[r²SCAN+rVV10] NaBePO₄ [R3c]: unit cell volume (hexagonal axes, Z = 18) = 1818 Å³
[MACE-MPA-0 (machine-learned potential)] Mn₂Al₂PbGe [P4mm]: unit cell volume (Z = 1) = 101.6 Å³, volume per atom = 16.93 Å³
[DFT-PBEsol] Cd4Hg2SeTe5 [Cm]: unit cell volume = 801.2 Å³, number of atoms in the cell = 24, volume per atom = 33.38 Å³
[PET-OMat-S (machine-learned potential)] YRuSi [Pnma]: unit cell volume (12 atoms) = 216.0 Å³, volume per atom = 18.00 Å³
[DFT-r2SCAN] ZrMoGe [Pnma]: unit cell volume (12 atoms) = 209.5 Å³
[vdW-DF-C09] tetradymite-type Sb₂SeTe₂: unit cell volume (hexagonal axes, Z = 3) = 463.8 Å³
[vdW-DF3-opt1] InGeTe₃ [P3̄1m]: unit cell volume = 313.3 Å³, number of formula units Z = 2
[r²SCAN+rVV10] CaGeCl₄ [C2/m]: unit cell volume (Z = 2) = 316.0 Å³
[r²SCAN+rVV10] geikielite (MgTiO3) [R-3]: unit cell volume (hexagonal axes, Z = 6) = 304.8 Å³, volume per atom = 10.16 Å³
[rev-vdW-DF2] SnGeSe₂ [Pmc2₁]: unit cell volume = 202.5 Å³, number of formula units Z = 2, volume per atom = 25.32 Å³
[DFT-HSE06] Y13HfGe7Se7 [R3]: unit cell volume (hexagonal axes, Z = 3) = 2062 Å³, volume per atom = 24.55 Å³
[DFT-PBEsol] LuNbCo₄ [F4̄3m]: unit cell volume (24 atoms) = 309.1 Å³, volume per atom = 12.88 Å³